- MnBaTeO6 (space group P312): Boltzmann equation in r2SCAN (remark: without scattering by spins) ratio of the best direction's lattice thermal conductivity to the worst's at 300 K by the Boltzmann equation in r2SCAN 1.97, lattice thermal conductivity in its worst direction at 300 K by the Boltzmann equation in r2SCAN 4.98 W/(m K), mean lattice thermal conductivity in r2SCAN at 300 K 8.2 W/(m K)